Calculated properties

We ran r2SCAN on ScZn₁₁Ga in C2/m and found that its permittivity at 633 nm (ε1) is -0.07 and its permittivity at 633 nm (ε2) is 46.
When ThCr2Si2-type PrCo₂Si₂ is calculated with r2SCAN, the permittivity at 633 nm (ε1) is 2.1 and the permittivity at 633 nm (ε2) is 12.
We ran r²SCAN+rVV10 on La5SnTe4 in I4/m and found that its permittivity at 633 nm (ε1) is 4.1 and its permittivity at 633 nm (ε2) is 7.4.
When WMoTeSeS₂ in P3m1 is calculated with r²SCAN+rVV10, the permittivity at 633 nm (ε1) is 18 and the permittivity at 633 nm (ε2) is 8.1.
When MgIr3Si7 in R-3c is calculated with r2SCAN, the permittivity at 633 nm (ε1) is 15 and the permittivity at 633 nm (ε2) is 12.
We ran r2SCAN on Zr₄Ni₂H₉ in P1̄ and found that its permittivity at 633 nm (ε1) is 2.1 and its permittivity at 633 nm (ε2) is 17.
We ran r2SCAN on TmCo2B2C in I4/mmm and found that its permittivity at 633 nm (ε1) is 1.1 and its permittivity at 633 nm (ε2) is 27.
We ran r2SCAN on CaNi₄Al₈ in I4/mmm and found that its permittivity at 633 nm (ε1) is 2.4 and its permittivity at 633 nm (ε2) is 13.
When Rh₂CrGa in P4/mmm is calculated with r2SCAN, the permittivity at 633 nm (ε1) is 2.9 and the permittivity at 633 nm (ε2) is 21.
When SrCuSb in P6̄m2 is calculated with r²SCAN+rVV10, the permittivity at 633 nm (ε1) is 21 and the permittivity at 633 nm (ε2) is 13.
We ran r2SCAN on Sc₃Ru₂Ir in P3̄m1 and found that its permittivity at 633 nm (ε1) is 4.3 and its permittivity at 633 nm (ε2) is 12.
We ran r2SCAN on La₂NiCu₃Si₄ in P4̄m2 and found that its permittivity at 633 nm (ε1) is 0.83 and its permittivity at 633 nm (ε2) is 15.